Computed values

formula & symmetry & method & remark & result \\
\hline
ScCuTlF$_{6}$ & C2 & r²SCAN+U & - & conventional cell volume 308.2 Å³; number of formula units Z 2 \\
AgRbCl$_{2}$ & P4/nmm & r²SCAN+rVV10 & - & unit-cell volume 230.6 Å³; number of atoms in the cell 8; volume per atom 28.82 Å³ \\
PdK$_{3}$H$_{3}$ & P4$_{2}$/mnm & DFT-r2SCAN & - & cell volume V 1184 Å³; number of formula units Z 8; volume per atom 21.15 Å³ \\
GaIn$_{3}$As$_{3}$Sb & Pmm2 & DFT-r2SCAN & - & conventional cell volume 228.1 Å³; number of atoms in the cell 8; volume per atom 28.52 Å³ \\
ZnBAsO5 & P3121 & DFT-PBEsol & - & unit-cell volume 246.5 Å³; number of atoms in the cell 24 \\
IrOs$_{2}$W$_{2}$ & Cmcm & DFT-r2SCAN & - & cell volume V 295.4 Å³; number of formula units Z 4 \\
Al$_{2}$Cu$_{3}$RhHf$_{2}$ & P3m1 & DFT-HSE06 & - & unit cell volume (8 atoms) 124.7 Å³ \\
SnNi$_{3}$ & P6$_{3}$/mmc & AM05 & - & unit cell volume 99.03 Å³; number of formula units Z 2; volume per atom 12.38 Å³ \\
Zn$_{2}$MgSe$_{3}$ & Cmc2$_{1}$ & DFT-PBEsol & - & volume of the conventional unit cell 566.4 Å³; number of formula units Z 4 \\
CuBe2GaSe4 & I-4 & DFT-r2SCAN & - & cell volume (16 atoms) 309.1 Å³ \\
CsN3 & R-3m & DFT-r2SCAN & - & volume of the unit cell (hexagonal axes, 12 atoms) 333.7 Å³ \\
SnTiSSe$_{3}$ & Cm & rev-vdW-DF2 & - & unit cell volume 282.0 Å³; number of atoms in the cell 12 \\
AgCuTh$_{2}$As$_{2}$O$_{2}$ & P$\bar{4}$m2 & MACE-MPA-0 (machine-learned potential) & - & unit cell volume 139.4 Å³; number of atoms in the cell 8 \\
Ge2Bi2S5 & P-3m1 & r²SCAN+rVV10 & - & cell volume V (9 atoms) 208.5 Å³ \\
Sr6AlInN6 & P-6 & PW91 & - & unit cell volume 283.6 Å³; number of atoms in the cell 14; volume per atom 20.26 Å³ \\
D03 NiFe$_{3}$ & - & SevenNet-l3i5 (machine-learned potential) & - & unit cell volume 185.5 Å³; number of formula units Z 4 \\
PtSnHfSe$_{6}$ & Cm & HSE06+D3 & - & cell volume (Z = 2) 442.7 Å³ \\
ScTiSi & P4/nmm & DFT-r2SCAN & - & cell volume V 109.3 Å³; number of formula units Z 2 \\
TiNbMoCo & Imm2 & DFT-HSE06 & doubtful: the cells may be in different spin or electronic states, so their differences needn't come from the stated change & cell volume 118.9 Å³; number of formula units Z 2 \\
ReNiBiO$_{6}$ & Pna2$_{1}$ & r²SCAN+U & - & conventional cell volume (Z = 4) 435.6 Å³; volume per atom 12.10 Å³ \\
AuAg$_{3}$La & I4mm & DFT-r2SCAN & - & conventional cell volume 222.5 Å³; number of atoms in the cell 10 \\
NiPt3O8 & R-3m & r²SCAN+rVV10 & - & unit-cell volume (hexagonal axes) 407.9 Å³; number of atoms in the cell 36; volume per atom 11.33 Å³ \\
AgZrO3 & P21/c & DFT-r2SCAN & - & unit cell volume (80 atoms) 995.2 Å³; volume per atom 12.44 Å³ \\
LaFeO3 & Imma & DFT-r2SCAN & - & conventional cell volume (Z = 4) 244.5 Å³ \\